## cubic cesium calcium tribromide
DFT (PBE) results
cell volume V (5 atoms): 192.1 Å³
volume per atom: 38.43 Å³

## Y2Pt2In in P4/mbm
DFT (PBEsol) results
cell volume V (Z = 2): 213.5 Å³

## Zn$_{2}$CuMgSe$_{4}$ in I$\bar{4}$2m
HSE06 hybrid DFT results
cell volume V: 373.3 Å³
number of atoms in the cell: 16
volume per atom: 23.33 Å³

## InY$_{3}$N in Pm$\bar{3}$m
DFT (PBEsol) results
cell volume V (5 atoms): 107.9 Å³
volume per atom: 21.58 Å³

## NiAl2 in Fm-3m
DFT (PBEsol) results
cell volume V: 178.6 Å³
number of formula units Z: 4

## Ga$_{4}$MgSr in P6/mmm
PBEsol+D3 results
cell volume V (Z = 1): 123.6 Å³
volume per atom: 20.59 Å³

## Mo$_{3}$W in P2/m
DFT (PBEsol) results
cell volume V: 61.81 Å³
number of formula units Z: 1
volume per atom: 15.45 Å³

## Ga$_{2}$Bi$_{5}$ScO$_{2}$ in I4/mmm
MACE-MPA-0 (machine-learned potential) results
cell volume V: 506.5 Å³
number of formula units Z: 2
volume per atom: 25.33 Å³